DFT results

P63mc BeO(10-10) on I-42d MgSiAs2(110) / r²SCAN+rVV10 with HSE06 band edges / valence band step from MgSiAs₂ to BeO -3.80 eV / conduction band step from MgSiAs₂ to BeO 4.04 eV
tetragonal MgSiAs₂(110)/tetragonal AgAlS₂(110) heterostructure / r²SCAN+rVV10 with HSE06 band edges (remark: not checked against measurements) / valence band step from AgAlS₂ to MgSiAs₂ 1.28 eV / conduction band step from AgAlS₂ to MgSiAs₂ -0.16 eV
tetragonal ZnGeAs₂(101)/tetragonal CuGaSe₂(101) heterostructure, lattice match 2 / r²SCAN+rVV10 with dielectric-dependent hybrid r²SCAN band edges (remark: this method missed its lab check) / valence band step from CuGaSe₂ to ZnGeAs₂ 0.35 eV / conduction band step from CuGaSe₂ to ZnGeAs₂ 0.00 eV
P63/mmc MoSe2(0001) on P-3m1 CaMg2Sb2(10-11) / r²SCAN+rVV10 with HSE06 band edges / valence band step from CaMg₂Sb₂ to MoSe₂ -1.17 eV / conduction band step from CaMg₂Sb₂ to MoSe₂ -0.95 eV
orthorhombic SiS₂(100)/hexagonal MoSe₂(0001) heterostructure, lattice match 2 / r²SCAN+rVV10 with HSE06 band edges / valence band step from MoSe₂ to SiS₂ -1.63 eV / conduction band step from MoSe₂ to SiS₂ 0.842 eV
I41/amd ScVO4(110) on P42/mnm TiO2(100), fit 2 / r²SCAN+rVV10 with HSE06 band edges / valence band step from TiO₂ to ScVO₄ -0.738 eV / conduction band step from TiO₂ to ScVO₄ 0.0265 eV
Pnma Ca2Sn(100) on P2/c NiWO4(010) / r²SCAN+rVV10 with HSE06 band edges / valence band step from NiWO₄ to Ca₂Sn 3.81 eV / conduction band step from NiWO₄ to Ca₂Sn 0.30 eV
zircon-type YVO₄(100)/cubic PbTe(110) heterostructure / r²SCAN+rVV10 with HSE06 band edges / valence band step from PbTe to YVO₄ -3.75 eV / conduction band step from PbTe to YVO₄ 0.320 eV
monoclinic YTaO₄(001)/sulvanite-type Cu₃VSe₄(110) heterostructure / r²SCAN+rVV10 with HSE06 band edges / valence band step from Cu₃VSe₄ to YTaO₄ -3.49 eV / conduction band step from Cu₃VSe₄ to YTaO₄ 0.441 eV
Pnma SnSe(100) on I-42d CuBSe2(110) / r²SCAN+rVV10 with HSE06 band edges / valence band step from CuBSe₂ to SnSe 0.83 eV / conduction band step from CuBSe₂ to SnSe -0.53 eV
Amm2 BaTiO3(010) on F-43m SiGe(110) / r²SCAN+rVV10 with HSE06 band edges / valence band step from SiGe to BaTiO₃ -3.33 eV / conduction band step from SiGe to BaTiO₃ -0.83 eV
tetragonal BaTiO₃(210)/rhombohedral RbYS₂(101̄4) heterostructure / r²SCAN+rVV10 with HSE06 band edges / valence band step from RbYS₂ to BaTiO₃ -1.07 eV / conduction band step from RbYS₂ to BaTiO₃ -1.01 eV
rhombohedral KLuS₂(0001)/hexagonal MoSe₂(0001) heterostructure / r²SCAN+rVV10 with HSE06 band edges / valence band step from MoSe₂ to KLuS₂ 0.792 eV / conduction band step from MoSe₂ to KLuS₂ 2.67 eV
orthorhombic perovskite BaTiO₃(010)/cubic TiCoSb(110) heterostructure / r²SCAN+rVV10 with HSE06 band edges / valence band step from TiCoSb to BaTiO₃ -3.16 eV / conduction band step from TiCoSb to BaTiO₃ -1.04 eV
hexagonal Si₃N₄(101̄0)/double perovskite Ca₃WO₆(101̄) heterostructure / r²SCAN+rVV10 with HSE06 band edges / valence band step from Ca₃WO₆ to Si₃N₄ 1.91 eV / conduction band step from Ca₃WO₆ to Si₃N₄ 3.08 eV
pyrochlore-type La₂Zr₂O₇(110)/SiC(110) [F4̄3m] heterostructure / r²SCAN+rVV10 with HSE06 band edges / valence band step from SiC to La₂Zr₂O₇ -1.39 eV / conduction band step from SiC to La₂Zr₂O₇ 1.93 eV
tetragonal AlInP₂(100) [zincblende (110)]/cubic SrZrO₃(100) heterostructure, lattice match 3 / r²SCAN+rVV10 with HSE06 band edges / valence band step from SrZrO₃ to AlInP₂ 2.00 eV / conduction band step from SrZrO₃ to AlInP₂ -0.666 eV
rhombohedral Bi₂Se₃(0001)/hexagonal CdSe(101̄0) heterostructure / r²SCAN+rVV10 with HSE06 band edges / valence band step from CdSe to Bi₂Se₃ -0.17 eV
tetragonal CuInSe₂(101)/tetragonal InGaSb₂(100) [zincblende (110)] heterostructure / r²SCAN+rVV10 with HSE06 band edges / valence band step from InGaSb₂ to CuInSe₂ -0.637 eV / conduction band step from InGaSb₂ to CuInSe₂ -0.00761 eV
tetragonal PbF₄(001)/cubic CdS(100) heterostructure / r²SCAN+rVV10 with HSE06 band edges / valence band step from CdS to PbF₄ -3.31 eV / conduction band step from CdS to PbF₄ -1.66 eV
tetragonal AlInP₂(100) [zincblende (110)]/tetragonal AlGaAs₂(112) [zincblende (110)] heterostructure, lattice match 4 / r²SCAN+rVV10 with HSE06 band edges (remark: not checked against measurements) / valence band step from AlGaAs₂ to AlInP₂ -0.43 eV / conduction band step from AlGaAs₂ to AlInP₂ 0.00 eV
tetragonal LuVO₄(100)/trigonal La₂O₃(011̄1) heterostructure / r²SCAN+rVV10 with HSE06 band edges / valence band step from La₂O₃ to LuVO₄ -1.91 eV / conduction band step from La₂O₃ to LuVO₄ -2.76 eV
trigonal MgCl₂(0001)/tetragonal Cu₂ZnSiTe₄(001) heterostructure / r²SCAN+rVV10 with HSE06 band edges / valence band step from Cu₂ZnSiTe₄ to MgCl₂ -4.42 eV / conduction band step from Cu₂ZnSiTe₄ to MgCl₂ 1.70 eV
Pnma SnS(100) on Imma MgB7(001) / r²SCAN+rVV10 with HSE06 band edges / valence band step from MgB₇ to SnS 0.73 eV